PET-MAD-S 1.6 (machine-learned potential) run on PdZrGe (P6_3mc, hexagonal) finished: lowest optical phonon at the zone centre (negative if imaginary) = 111.4 cm⁻¹
r2SCAN run on Ga2NiCa (Cmcm, orthorhombic) finished: vibrational free energy (50 K) = 29 meV/atom, vibrational free energy (100 K) = 25 meV/atom, vibrational free energy (200 K) = 5 meV/atom, vibrational free energy (298 K) = -25 meV/atom, vibrational free energy (600 K) = -162 meV/atom, vibrational free energy (1000 K) = -403 meV/atom
r2SCAN+SOC run on Sc4Ge2Sb (I-42d, tetragonal), As replacing Sb, site fraction 1/4 (remark: doubtful: it includes the strain energy of another functional's geometry) finished: substitution energy = -0.85 eV
r2SCAN run on AlCa3Na3P4 (P6_3mc, hexagonal), 300 K finished: lattice thermal conductivity = 1.9 W/(m K), isotopically pure lattice thermal conductivity = 1.9 W/(m K), lattice thermal conductivity in 100 nm grains = 1.4 W/(m K), lattice thermal diffusivity = 1.2 mm²/s, isochoric heat capacity = 1.64 MJ/(m³ K), heat capacity weighted anharmonic linewidth percent of frequency = 2.7
r2SCAN run on ScZr2InB (P4/mmm) finished: elastic constant (C11) = 257 GPa, elastic constant (C12) = 38.9 GPa, elastic constant (C13) = 38.0 GPa, elastic constant (C33) = 223 GPa, elastic constant (C44) = 73.1 GPa, elastic constant (C66) = 71.5 GPa
r2SCAN+rVV10 run on melt-quenched amorphous Al-Hf-Mg-O (cation ratio Al:Hf:Mg = 62:24:14) (remark: a learned potential made the glass) finished: Cahill-Pohl minimum thermal conductivity at 300 K = 1.2 W/(m K), Cahill-Pohl minimum thermal conductivity at high temperature = 1.4 W/(m K), longitudinal speed of sound = 6.15 km/s, transverse speed of sound = 3.33 km/s
r2SCAN run on L12 Zn3Ti (Pm-3m, cubic) finished: states at the Fermi level per eV per atom of its element (Ti 3d) = 1.72, states at the Fermi level per eV per atom of its element (Zn 3d) = 0.015
r2SCAN run on defect chalcopyrite Ga2ZnSe4 finished: strongest Raman line = 142 cm-1, strongest Raman line percent of area = 55, strongest Raman line efficiency = 2400 ×10⁻⁹ per cm per sr, total Raman efficiency = 4400 ×10⁻⁹ per cm per sr, mean electronic permittivity = 6.73
r2SCAN run on shandite-type In2Co3S2 finished: reflectance (450 nm) = 41 %, reflectance (550 nm) = 44 %, reflectance (633 nm) = 48 %, reflectance (650 nm) = 48 %
r2SCAN+rVV10 shifted to the HSE06 gap run on TmRbSiSe4 (P2_1/m, monoclinic) finished: refractive index at 589 nm (at 32° from c) = 2.35, refractive index at 589 nm (along b) = 2.43, refractive index at 589 nm (at 13° from a) = 2.49
r2SCAN+U run on MnCaF6 (Fm-3m, cubic) finished: formation energy = -3.20 eV per atom
r2SCAN run on Ca2IrAl3 (P63/mmc) finished: resistivity at 300 K = 42.0 μΩ cm
r2SCAN+rVV10 run on Bi8Ga15VP8 (C2, monoclinic) finished: formation energy = -0.17 eV per atom
the Boltzmann equation for a metal (on r2SCAN's electron-phonon coupling, with PBEsol's spin-orbit correction) run on Sc4AsTe3 (Cmmm, orthorhombic) finished: mean free path of electrons at 300 K in r2SCAN, with any correction for spin-orbit coupling = 5.3 nm, phonon-limited resistivity at 300 K in r2SCAN, with any correction for spin-orbit coupling = 45.53 μΩ cm, resistivity at 300 K of a square wire 8 nm wide in r2SCAN, with any correction for spin-orbit coupling = 58.4 μΩ cm, Drude lifetime of the electrons at 300 K = 12.4 fs, ratio of the highest to the lowest resistivity by direction in r2SCAN, with any correction for spin-orbit coupling = 1.67, phonon-limited resistivity at 300 K along the best direction in r2SCAN, with any correction for spin-orbit coupling = 37.45 μΩ cm
r2SCAN run on NiFeHf4P2 (Pm, monoclinic) finished: nearest neighbours (Ni–P) = 2.28 Å, nearest neighbours (Fe–P) = 2.33 Å, nearest neighbours (Hf–Fe) = 2.65 Å, nearest neighbours (Hf–Ni) = 2.66 Å
PET-OMat-S (machine-learned potential) run on TiTe2 (P6_3/mmc, hexagonal) (remark: doubtful: it includes the strain energy of another functional's geometry) finished: energy relative to the octahedral (1T) structure = 112.4 meV/atom